First-principles data

* In2Se3 (R3m): r2SCAN+rVV10 volume of the conventional unit cell (hexagonal axes, Z = 3) 410.2 Å³
* B2NP (P-4m2): MACE-MPA-0 (machine-learned potential) (remark: doubtful: it relaxed to a cell whose proportions differ from the given one's by over 8%) volume of the conventional unit cell 35.28 Å³, number of formula units Z 1, volume per atom 8.819 Å³
* W2ZnS4 (Fd-3m): GGA-PBEsol volume of the conventional unit cell (56 atoms) 975.5 Å³
* Ru2Al3 (Fmmm): GGA-PBEsol volume of the unit cell (Z = 4) 270.3 Å³, volume per atom 13.52 Å³
* Hg4ZnSe5 (R3m): CHGNet 0.3.0 (machine-learned potential) cell volume (hexagonal axes) 878.0 Å³, number of formula units Z 3
* calcite-type CdCO3: vdW-DF-cx unit cell volume (hexagonal axes) 343.8 Å³, number of atoms in the cell 30, volume per atom 11.46 Å³
* Ba2HfSe4 (P21/m): MACE-MPA-0 (machine-learned potential) conventional cell volume 487.4 Å³, number of atoms in the cell 14
* Nb3N (R-3c): r2SCAN+SOC unit cell volume (hexagonal axes) 357.3 Å³, number of formula units Z 6
* SrCaRhCu (Amm2): r2SCAN meta-GGA unit cell volume (Z = 2) 198.2 Å³
* SiO2 (Pna2_1): non-SCC DFTB (tight binding) volume of the unit cell 167.2 Å³, number of atoms in the cell 12, volume per atom 13.94 Å³
* SnSiO4 (Cmmm): GGA-PBEsol unit-cell volume 119.4 Å³, number of formula units Z 2, volume per atom 9.953 Å³
* CuAu-type NaBi: CHGNet 0.3.0 (machine-learned potential) unit cell volume (Z = 1) 60.24 Å³